Computed values

r2SCAN, from the optical spectrum predicts that Zr₃MgN (No. 221) has a plasma energy of the free electrons of 3.72 eV.
r2SCAN with HSE06 band edges predicts that InGaP₂(110) covered by CrP₂ (remark: this method failed its lab check) has an electron barrier of 0.78 eV and a hole barrier of 0.96 eV.
DFT-r2SCAN predicts that Pd₄Sc₃Y₂Si₆ (No. 71) has an absorption of a small sphere in water (400 to 700 nm) of 13 μm²/μm³ and an absorption of a small sphere in water (700 to 1350 nm) of 5.2 μm²/μm³.
DFT-r2SCAN predicts that Pd3AuO6 (Cmmm) has a nearest neighbours (Pd–O) of 1.96 Å and a nearest neighbours (Au–O) of 2.15 Å.
G0W0 with spin-orbit coupling predicts that CsSbO2 (C2/c) has a calculated band gap of 4.4 eV.
DFT-r2SCAN predicts that Pt₃Si on top of amorphous HfO₂ (remark: a learned potential made the glass) has a work function of the parted electrode of 5.17 eV and a unrelaxed work of separation of 1.39 J/m².
DFT-r2SCAN predicts that hafnium titanate (No. 15) has an electronic permittivity of 5.44, a lowest optical vibration at Γ of 122 cm⁻¹ and a highest vibration at Γ, with the longitudinal shift of 834 cm⁻¹.
HSE06+SOC predicts that holes in MoNa₃O₃F₃ (No. 146) (remark: The holes are so heavy that they may hop rather than move in bands, which the calculation assumes) has a Seebeck coefficient at 600 K (doping 1e+18 per cm³) of 850 μV/K, a Seebeck coefficient at 600 K (doping 1e+19 per cm³) of 651 μV/K, a Seebeck coefficient at 600 K (doping 1e+20 per cm³) of 452 μV/K and a Seebeck coefficient at 600 K (doping 1e+21 per cm³) of 252 μV/K.
DFT-r2SCAN predicts that Ga₂Ba₂Ge (No. 12) has an interband ε2 (3 eV) of 10 and an interband ε2 (5 eV) of 6.0.
DFT-r2SCAN predicts that PbZn₅Ce₂ (No. 63) has a mean Bader basin volume (Ce) of 22.7 Å³, a mean Bader basin volume (Zn) of 18.3 Å³ and a mean Bader basin volume (Pb) of 33.6 Å³.
r2SCAN+rVV10 gives Bi₂Pd₂Ba (No. 11) an interband ε2 (0.5 eV) of 67, an interband ε2 (0.75 eV) of 45, an interband ε2 (1 eV) of 25, an interband ε2 (1.25 eV) of 18, an interband ε2 (1.5 eV) of 13 and an interband ε2 (2 eV) of 8.3.
r2SCAN+D3(BJ) predicts that a neutral hafnium vacancy (V_Hf) (site 2 of 3) in ZrHf₃Se₇Te (No. 156) (36-atom supercell) has a mean outward shift of the defect site's first shell of neighbours of -0.107 Å and a largest shift of a host atom of 0.129 Å.